We ran PET-OMat-S+D3(BJ) (machine-learned potential) on zinc selenide (R3m) and found that its volume of the conventional unit cell (hexagonal axes, Z = 15) is 680.5 Å³.
We ran DFT (r2SCAN) on ZnGeN2 (Pmc21) and found that its unit-cell volume is 90.56 Å³, its number of formula units Z is 2 and its volume per atom is 11.32 Å³.
We ran HSE06+D3 on Na$_{2}$LiAuO$_{2}$ (Ibam) and found that its unit cell volume is 300.2 Å³, its number of atoms in the cell is 24 and its volume per atom is 12.51 Å³.
When NaSnP (P6$_{3}$mc) is calculated with vdW-DF3-opt2, the conventional cell volume (Z = 2) is 152.2 Å³.
We ran MACE-MPA-0 (machine-learned potential) on HfSnO$_{4}$ (P$\bar{4}$m2) and found that its unit-cell volume (6 atoms) is 69.04 Å³.
We ran MACE-MPA-0 (machine-learned potential) on delafossite copper indium oxide and found that its cell volume (hexagonal axes, 12 atoms) is 172.8 Å³.
We ran PET-OMat-S (machine-learned potential) on HfSn$_{2}$N$_{4}$ (Pm) and found that its cell volume (14 atoms) is 232.8 Å³ and its volume per atom is 16.63 Å³.
When AuPdSn$_{2}$ (P3m1) is calculated with DFT (r2SCAN), the cell volume is 257.0 Å³ and the number of atoms in the cell is 12.
When Au$_{2}$CrO$_{2}$ (P$\bar{3}$m1) is calculated with r2SCAN+rVV10, the unit-cell volume is 64.52 Å³ and the number of atoms in the cell is 5.
We ran DFT (r2SCAN) on CoPTe (P213) and found that its cell volume is 198.0 Å³ and its number of formula units Z is 4.
We ran DFT-PBEsol on ordered TiTa$_{0.5}$Nb$_{0.5}$MoSi$_{6}$ (C2) and found that its unit cell volume (36 atoms) is 496.5 Å³ and its volume per atom is 13.79 Å³.
We ran DFT (r2SCAN) on Pb$_{3}$WO$_{6}$ (R3) and found that its cell volume V (hexagonal axes) is 477.3 Å³ and its number of atoms in the cell is 30.
We ran GFN1-xTB (tight binding) on InGa$_{5}$P$_{5}$As (P3m1) and found that its volume of the unit cell (12 atoms) is 276.8 Å³.
We ran DFT-PBEsol on Hf3TaAl2 (P-3m1) and found that its unit-cell volume is 111.4 Å³, its number of formula units Z is 1 and its volume per atom is 18.57 Å³.
When TeAsBr (P3m1) is calculated with rev-vdW-DF2, the volume of the unit cell (3 atoms) is 86.12 Å³ and the volume per atom is 28.71 Å³.
We ran DFT (r2SCAN) on VMoAl (P3m1) and found that its unit cell volume is 43.77 Å³ and its number of formula units Z is 1.
When Hf$_{3}$NbC$_{2}$Si$_{2}$ (P3m1) is calculated with DFT-PBEsol, the volume of the unit cell is 117.8 Å³ and the number of atoms in the cell is 8.
We ran MACE-MPA-0 (machine-learned potential) on NbWC (P4/nmm) and found that its cell volume (6 atoms) is 79.70 Å³.
When MnCoNi6 (P4/mmm) is calculated with SevenNet-l3i5 (machine-learned potential), the unit-cell volume (8 atoms) is 88.53 Å³.
We ran EAM (force field) on Ta (Fm-3m) and found that its volume of the unit cell (4 atoms) is 74.29 Å³ and its volume per atom is 18.57 Å³.
We ran PET-OMat-S (machine-learned potential) on Ru$_{2}$RhCo (Pmm2) and found that its unit cell volume is 52.51 Å³ and its number of atoms in the cell is 4.
We ran DFT (r2SCAN) on Li2B3O4N (Cmc21) and found that its volume of the unit cell is 276.0 Å³ and its number of formula units Z is 4.
When HfWN$_{3}$ (Pnma) is calculated with DFT-PBEsol, the cell volume V is 215.8 Å³ and the number of formula units Z is 4.
We ran HSE06+D3(BJ) on N2SeS2O2 (C2/c) and found that its cell volume is 501.2 Å³ and its number of formula units Z is 4.